Calculated properties

| Compound | Symmetry | Case | Theory | Remark | Result |
|---|---|---|---|---|---|
| SrPtNi | Imma, no. 74 | - | DFT-PBEsol | - | density of states within about 0.4 eV of the Fermi level 0.689 states/eV per atom |
| Mg₃S₄ | P3̄m1, no. 164 | - | DFT-r2SCAN | - | bulk modulus 72 GPa |
| MgMnWO6 | P42nm | - | DFT-HSE06 | - | sizes of the largest moments within atomic spheres (Mn) 2.62 μB |
| FeIr₂ | C2/m, no. 12 | - | DFT-r2SCAN | - | formation energy -0.08 eV per atom |
| Ba₂ScWO₆ | C2/m, no. 12 | - | r2SCAN+U | - | electrons per atom (filled shells, Ba 5p) 5.9; band centre from the valence band top (filled shells, Ba 5p) -12.97 eV; electrons per atom (filled shells, Sc 3d) 1.3; band centre from the valence band top (filled shells, Sc 3d) -4.65 eV; electrons per atom (filled shells, W 5d) 3.2; band centre from the valence band top (filled shells, W 5d) -5.53 eV |
| D022 VNi₃ | - | - | DFT-r2SCAN | - | field gradient Vzz (V) 0.00 ×10²¹ V/m² |
| CaMgSi₂P₄ | I4̄, no. 82 | - | DFT-r2SCAN | - | largest Pockels coefficient 1.60 pm/V; largest n3r 40.7 pm/V; largest n3r over the permittivity along the field 2.43 pm/V |
| rhombohedral Ca₂PI(0001) covered by hexagonal MoC(101̄1) | - | - | r2SCAN+rVV10 | this method failed a lab check: work of separation | work of separation 0.470 J/m² |
| In0.125Ga0.875As/In0.1875Al0.375Ga0.4375As on InP(001) | - | - | HSE06 + SOC | - | electron barrier from the first layer into the second 0.342 eV; hole barrier from the first layer into the second 0.252 eV; calculated first layer's gap 0.616 eV; calculated second layer's gap 1.21 eV |
| CaCuN | P4₂/mmc, no. 131 | Si_N, in the growth that favours it most | r2SCAN with HSE06 band edges | further charges may be stable | formation energy with Fermi level at valence band top (charge 0) 6.04 eV; formation energy with Fermi level at valence band top (charge -1) 7.12 eV |
| BaRhAl₁₁ | C2/m, no. 12 | - | DFT-r2SCAN | - | field gradient Vzz (Ba) -2.33 ×10²¹ V/m²; field gradient's asymmetry (Ba) 0.28; quadrupole coupling size (Ba) 13.3 MHz; highest NQR line (Ba) 6.73 MHz; field gradient Vzz (Rh) -1.43 ×10²¹ V/m²; field gradient's asymmetry (Rh) 0.36 |
| LaAl₂Si₂ | P3̄m1, no. 164 | +1% biaxial strain in the (0001) plane | DFT-HSE06 | - | lowest optical phonon at the zone centre (negative if imaginary) 135.1 cm⁻¹ |